DFT results

With SCAN, we obtain for trigonal H2 Lu2 S1 Se1 (space group P-3m1, no. 164) a unit-cell volume of 87.59 Å³ and a number of formula units Z of 1.
Calculations on 4H-ZnS (space group P63mc) with PET-MAD-S 1.6 (machine-learned potential) yield a unit-cell volume of 156.8 Å³ and a number of formula units Z of 4.
With MS1, we obtain for tetragonal Sn3 Y1 (space group P4/mmm, no. 123) a unit-cell volume (Z = 1) of 101.8 Å³.
With GFN1-xTB (tight binding), we obtain for zinc-blende boron monoarsenide a unit-cell volume of 104.5 Å³ and a number of atoms in the cell of 8.
With SevenNet-l3i5 (machine-learned potential), we obtain for hexagonal B2 C2 Ir6 Lu1 Y1 (space group P-6m2, no. 187) a unit-cell volume of 159.0 Å³ and a number of atoms in the cell of 12.
Calculations on trigonal Ge1 O6 Ti2 (space group P-31m, no. 162) with DFT-PBEsol yield a unit-cell volume (9 atoms) of 87.79 Å³.
Calculations on tetragonal Al2 Mg1 Sc6 (space group P4<sub>2</sub>/mnm, no. 136) with DFT-r2SCAN yield a unit-cell volume of 395.8 Å³ and a number of formula units Z of 2.
With r²SCAN+rVV10, we obtain for K2SnSe3 (space group Cmc21) a unit-cell volume (Z = 4) of 784.3 Å³.
Calculations on cubic Au3 In10 (space group Pm-3m, no. 221) with DFT-r2SCAN yield a unit-cell volume of 328.1 Å³ and a number of atoms in the cell of 13.
Calculations on rhombohedral Ag3 S3 Se1 V1 (space group R3m, no. 160) with DFT-HSE06 yield a unit-cell volume (hexagonal axes) of 681.6 Å³ and a number of formula units Z of 3.
Calculations on AgCuBeGeTe4 (space group I-4) with DFT-HSE06 yield a unit-cell volume (Z = 2) of 435.2 Å³.
With r²SCAN+D3(BJ)-ATM, we obtain for α-PbO2-type SnO2 (space group Pbcn) a unit-cell volume (12 atoms) of 141.6 Å³.
Calculations on monoclinic Ge1 Pd1 S2 Te1 (space group C2/m, no. 12) with rev-vdW-DF2 yield a unit-cell volume (Z = 4) of 483.0 Å³.
Calculations on K2LiAsO4 (space group P212121) with DFT-PBEsol yield a unit-cell volume (Z = 4) of 508.2 Å³ and a volume per atom of 15.88 Å³.
With DFT-r2SCAN, we obtain for Ta3CrAl2C2 (space group P3m1) a unit-cell volume (8 atoms) of 110.6 Å³.
With r²SCAN+U, we obtain for cubic Cl6 K1 Mn4 P1 (space group F-43m, no. 216) a unit-cell volume of 1444 Å³ and a number of formula units Z of 4.
Calculations on vacancy-ordered double perovskite Cs2SnCl6 (space group Fm-3m) with DFT-r2SCAN yield a unit-cell volume (Z = 4) of 1148 Å³ and a volume per atom of 31.89 Å³.
With DFT-r2SCAN, we obtain for rhombohedral Ir1 O12 Sb2 Sc1 Sr4 (space group R-3, no. 148) a unit-cell volume (hexagonal axes, Z = 3) of 772.2 Å³ and a volume per atom of 12.87 Å³.
Calculations on Na4Zn3Ni9O16 (space group P-1) with DFT-r2SCAN yield a unit-cell volume of 301.8 Å³ and a number of atoms in the cell of 32.
Calculations on hexagonal As1 C2 Sb1 Zr4 (space group P-6m2, no. 187) with AM05 yield a unit-cell volume (Z = 1) of 133.5 Å³ and a volume per atom of 16.69 Å³.
Calculations on rhombohedral Al1 In2 O6 Y1 (space group R3, no. 146) with DFT-PBEsol yield a unit-cell volume (hexagonal axes) of 352.9 Å³ and a number of formula units Z of 3.
With DFT-r2SCAN, we obtain for orthorhombic Ba2 In4 Ir1 Pd1 (space group Amm2, no. 38) a unit-cell volume of 427.7 Å³ and a number of formula units Z of 2.
With PET-MAD-S 1.6 (machine-learned potential), we obtain for monoclinic B2 Ga4 N3 Sb3 (space group Cm, no. 8) a unit-cell volume of 407.6 Å³ and a number of formula units Z of 2.
Calculations on tetragonal Be1 Mg1 P4 Si2 (space group I-4, no. 82) with DFT-r2SCAN yield a unit-cell volume (16 atoms) of 300.2 Å³.